Crystal & Symmetry & Case & Method & Remark & Result \\
\hline
Nb4N5 (001) (I4/m)/InSb (110) (F-43m) interface & - & - & r2SCAN+rVV10 & this method failed a lab check: work of separation & work of separation 0.62 J/m^2 \\
PrCrSe3 & Pnma & - & r2SCAN+rVV10 & 4f levels left out & calculated minimum direct band gap 0.30 eV \\
Y2HgS4 & Fd-3m & - & HSE06 & - & calculated bandgap energy 1.25 eV \\
neodymium hydroxide sulfate (Nd(SO4)(OH)) & P21/c & - & r²SCAN & - & S quadrupolar coupling constant C_Q (absolute value) 2.76 MHz; max. NQR freq. (S) 1.44 MHz \\
YSc2Sb & Cmcm & - & r2SCAN+rVV10 & metallic, and in good metals electrons carry most of the heat & bulk-to-shear modulus ratio 1.70; longitudinal sound velocity 4.99 km/s; transverse speed of sound 2.87 km/s; average elastic wave velocity v_m 3.18 km/s; T_D 320 K; κ_L,min 0.68 W/mK \\
YAgO2 & P63/mmc & holes & HSE06+SOC & - & maximum power factor divided by relaxation time at 300 K 43 ×10¹⁰ W/(m K² s); maximum power factor divided by relaxation time at 600 K 64 ×10¹⁰ W/(m K² s); maximum power factor divided by relaxation time at 900 K 76 ×10¹⁰ W/(m K² s) \\
Sr2Ca2Zn3 & R-3m & - & r²SCAN & - & N_4d(E_F) of Sr in states/(eV·Sr atom) 0.75; N_3d(E_F) of Ca in states/(eV·Ca atom) 0.48; N_3d(E_F) of Zn in states/(eV·Zn atom) 0.004 \\
NbVSi4 & P2 & - & r²SCAN & - & stiffness coefficient c44 140 GPa; stiffness coefficient c55 158 GPa; stiffness coefficient c66 144 GPa; stiffness coefficient c15 -4.0 GPa; stiffness coefficient c25 1.5 GPa; stiffness coefficient c35 -0.9 GPa \\
orthorhombic CaMoO3 & - & - & PBEsol & - & shear modulus of elasticity 76 GPa; modulus of elasticity in tension 201 GPa \\
Nb3WIr4 & Pmmm & - & r²SCAN & - & N_4d(E_F) of Nb in states/(eV·Nb atom) 0.86; N_5d(E_F) of W in states/(eV·W atom) 0.65; N_5d(E_F) of Ir in states/(eV·Ir atom) 0.40 \\
Ba2HfSe4 & P21/m & - & HSE06 & - & calculated bandgap energy 3.00 eV \\
TiPdGe(100) surface & Pnma & Ti-terminated, with Pd beneath & r²SCAN & - & displacement of surface titanium atoms away from the middle of the slab -0.45 Å \\
InBiS2 & P2/c & - & MS-B86bl & - & E_f -0.32 eV per atom \\
C17H18N2O3 & P-1 & - & r2SCAN+rVV10 & - & mean Bader effective charge Q_B of C 0.12 e; mean Bader effective charge Q_B of H 0.07 e; mean Bader effective charge Q_B of O -0.74 e; mean Bader effective charge Q_B of N -0.48 e \\
Y4Fe3CoB4 & P-42m & - & r²SCAN & the magnetic order is undecided & maximum local moment m_max 1.86 μ_B; μ_0M 0.31 T; Fermi-level spin polarization magnitude 29 %; energy of the lowest non-ferromagnetic order relative to the ferromagnetic state 0.0 meV per magnetic atom \\
C2H7N & P21/c & - & r2SCAN+rVV10 & - & splitting of the top two valence bands 0.00 eV \\
Zn2In2O5 & P63/mmc & - & r²SCAN & - & E_above_hull 97 meV/atom; atomization energy per atom 4.10 eV per atom; volumetric mass density 6.30 g/cc \\
Y5InN6 & P2/m & (010) in-plane biaxial strain of +2.4%, no out-of-plane cell relaxation & GW (G0W0@r2SCAN) & - & calculated minimum direct band gap 1.307 eV \\
Ta5CN4 & R-3m & - & HSE06 & - & volume per atom 10.7 A^3/atom \\
amorphous Sn40Zn36In24 oxide & - & - & r2SCAN+rVV10 & a learned potential made the glass & harmonic lattice specific heat C_V at 500 K 0.463 J/(g K); harmonic lattice specific heat C_V at 600 K 0.476 J/(g K) \\
Bi2BrF5 & Immm & - & HSE06 & - & calculated minimum direct band gap 4.62 eV; calculated band gap with SOC 3.62 eV; calculated direct band gap with SOC 3.62 eV \\
Ag2CuCdCl6 & P1 & - & r2SCAN+U & - & electric field gradient V_zz at Cu -13.6 ×10²¹ V/m²; asymmetry parameter of the electric field gradient at Cu 0.01; Cu quadrupolar coupling constant C_Q (absolute value) 72.6 MHz; max. NQR freq. (Cu) 36.3 MHz; electric field gradient V_zz at Cd -9.82 ×10²¹ V/m²; asymmetry parameter of the electric field gradient at Cd 0.11 \\
K2LiIrCl6 & P-3m1 & - & r2SCAN+rVV10 & - & E_above_hull 0.0 meV/atom; atomization energy per atom 3.57 eV per atom; volumetric mass density 3.42 g/cc; formation enthalpy with spin-orbit coupling -1.679 eV per atom \\
Li4Sr4As3P & Pm & under an applied pressure of 3 GPa & HSE03 & - & calculated bandgap energy 1.46 eV \\
amorphous Hf59Ge22Ta19 oxide & - & - & r2SCAN+rVV10 & a learned potential made the glass & harmonic lattice specific heat C_V at 100 K 0.129 J/(g K); harmonic lattice specific heat C_V at 150 K 0.190 J/(g K); harmonic lattice specific heat C_V at 200 K 0.238 J/(g K); harmonic lattice specific heat C_V at 250 K 0.274 J/(g K); harmonic lattice specific heat C_V at 300 K 0.302 J/(g K); harmonic lattice specific heat C_V at 400 K 0.338 J/(g K) \\
Ba2Sc2O5 & Ima2 & - & PBE0 & - & calculated bandgap energy 5.03 eV \\
delafossite CuGaO2 & R-3m & Ni on Cu's site & r2SCAN with HSE06 band edges & - & no. of unpaired e⁻ (charge +1) 2; no. of unpaired e⁻ (charge 0) 1; no. of unpaired e⁻ (charge -1) 0.00 \\
FeNiPd & I4mm & - & r²SCAN & - & magnetic moment per atom 1.37 μB per atom \\
YAg (111) (Pm-3m)/Bi2Te3 (0001) (R-3m) interface & - & - & r2SCAN+rVV10 & this method failed a lab check: work of separation & work of separation 2.30 J/m^2 \\
Sr3Mg2Ag7 & R-3m & - & r²SCAN & - & average Bader volume of Sr 21.0 Å^3; average Bader volume of Mg 8.4 Å^3; average Bader volume of Ag 28.7 Å^3 \\
Na2SrPuBr8 & P2/m & - & r2SCAN+rVV10 shifted to the HSE06 gap & - & calculated absorption onset energy minus bandgap 0.06 eV; photon energy at which the direct absorption coefficient reaches 10 μm⁻¹ 3.84 eV; direct contribution to the absorption coefficient at 589 nm 3.8 per μm; ideal PCE at 0.5 μm absorber thickness (direct transitions only) 26.2 % \\
Hg3Zn4S5Se2 & R3m & - & MACE-MPA-0 (machine-learned potential) & - & elastic stiffness c44 14.63 GPa; Poisson's ratio (Voigt–Reuss–Hill average) 0.344; longitudinal wave speed c_L in a polycrystal 3.639 km/s; transverse sound velocity v_t of the polycrystalline aggregate 1.774 km/s; Debye characteristic temperature from elastic data 206.1 K \\